Computed values

Q: What does PBE give for elpasolite Cl6Cs2LiY?
A: The unit cell volume (Z = 4) is 1208 Å³.

Q: What does LDA give for bcc Sr?
A: The unit cell volume (2 atoms) is 95.58 Å³.

Task: estimate the r²SCAN+rVV10 result for the tin antimonide Sn8Sb3 in R-3m, #166.
Answer: unit cell volume (hexagonal axes, 33 atoms) 936.9 Å³

Task: estimate the r²SCAN result for cubic Br3CsGe.
Answer: unit cell volume (Z = 1) 169.2 Å³ and volume per atom 33.85 Å³

Task: estimate the PBE result for the yttrium scandium nitride YSc2N3 in Immm, #71.
Answer: unit cell volume 151.2 Å³ and number of formula units Z 2

Q: What does PBEsol give for the Ti-Re compound Ti8Re in I4/mmm, #139?
A: The unit cell volume (18 atoms) is 291.9 Å³.

Task: estimate the r²SCAN result for AlGa2As3 in P3m1.
Answer: unit cell volume (Z = 1) 136.8 Å³

Task: estimate the r²SCAN+rVV10 result for the mercury selenide HgSe in R-3, #148.
Answer: unit cell volume (hexagonal axes) 1163 Å³ and number of atoms in the cell 36

Task: estimate the r²SCAN result for the magnesium cadmium oxide MgCd2O3 in Cm, #8.
Answer: unit cell volume 355.6 Å³, number of atoms in the cell 24 and volume per atom 14.82 Å³

Task: estimate the r²SCANh result for Cu16In7Al8AsSe16S16 in P1.
Answer: unit cell volume 1363 Å³ and number of atoms in the cell 64

Task: estimate the PET-OMat-S (machine-learned potential) result for Ga3P4Sb in I-42m, #121.
Answer: unit cell volume 374.2 Å³ and number of formula units Z 2

Task: estimate the r²SCAN+rVV10 result for CCuNbO5 in P1, #1.
Answer: unit cell volume 1118 Å³ and number of atoms in the cell 80

Q: What does HSE06 give for the potassium thulium molybdenum oxide KTmMo2O8 in Pbcn, #60?
A: The unit cell volume is 747.4 Å³, the number of atoms in the cell is 48 and the volume per atom is 15.57 Å³.

Task: estimate the RPBE result for rock-salt LaSb in Fm-3m.
Answer: unit cell volume 289.4 Å³ and number of formula units Z 4

Q: What does r²SCAN+U give for CaCu2O3 in Pmmn?
A: The unit cell volume is 145.0 Å³ and the number of formula units Z is 2.

Q: What does LAK give for the Rh-Ni-Al compound RhNi4Al5 in P4/mmm, #123?
A: The unit cell volume (Z = 1) is 124.1 Å³ and the volume per atom is 12.41 Å³.

Q: What does PBE give for Cs4HgNi3F12 in R-3m?
A: The unit cell volume (hexagonal axes) is 1090 Å³ and the number of atoms in the cell is 60.

Q: What does r²SCAN give for the manganese niobium selenide MnNbSe5 in P21/m, #11?
A: The unit cell volume (14 atoms) is 322.8 Å³.

Task: estimate the rev-vdW-DF2 result for CdGe2I6 in P-3m1.
Answer: unit cell volume (9 atoms) 323.2 Å³

Q: What does r²SCAN+U give for CaClFeO2 in C2/m, #12?
A: The unit cell volume is 325.4 Å³ and the number of formula units Z is 4.

Task: estimate the r²SCAN+D3(BJ) result for FSeY in C2/m, #12.
Answer: unit cell volume (Z = 4) 251.5 Å³

Q: What does r²SCAN+rVV10 give for the cesium chromium bromide CsCrBr3 in Cmcm, #63?
A: The unit cell volume (20 atoms) is 622.0 Å³ and the volume per atom is 31.10 Å³.

Q: What does PBEsol give for the titanium arsenide TiAs2 in Pnnm, #58?
A: The unit cell volume (Z = 8) is 401.7 Å³ and the volume per atom is 16.74 Å³.

Q: What does r²SCAN give for the Ta-Nb-Re compound Ta5NbRe4 in P4/mmm, #123?
A: The unit cell volume is 165.2 Å³, the number of formula units Z is 1 and the volume per atom is 16.52 Å³.

Q: What does r²SCAN give for Na4Sc3AsS8 in R-3m?
A: The unit cell volume (hexagonal axes) is 965.3 Å³ and the number of atoms in the cell is 48.

Q: What does SevenNet-l3i5 (machine-learned potential) give for the barium strontium yttrium oxide BaSrY4O8 in F-43m, #216?
A: The unit cell volume (56 atoms) is 989.3 Å³.

Task: estimate the PET-OMat-S (machine-learned potential) result for Ag3GaIn2Pd3Pt3 in Cmm2, #35.
Answer: unit cell volume (24 atoms) 402.5 Å³ and volume per atom 16.77 Å³

Task: estimate the MS2 result for A15 V3Ge in Pm-3n.
Answer: unit cell volume (Z = 2) 105.1 Å³ and volume per atom 13.14 Å³

Task: estimate the Stillinger-Weber (force field) result for the cadmium mercury zinc selenide CdHg2Zn2Se5 in I-4m2, #119.
Answer: unit cell volume 515.6 Å³ and number of atoms in the cell 20

Q: What does r²SCAN+rVV10 give for Ta3Zn2N in P4132?
A: The unit cell volume is 333.1 Å³ and the number of atoms in the cell is 24.

Task: estimate the r²SCAN+rVV10 result for As4Se3Te3 in Cm, #8.
Answer: unit cell volume 519.6 Å³ and number of formula units Z 2

Task: estimate the HSE06+D3 result for CdGaSbTe in R3m, #160.
Answer: unit cell volume (hexagonal axes, Z = 3) 363.8 Å³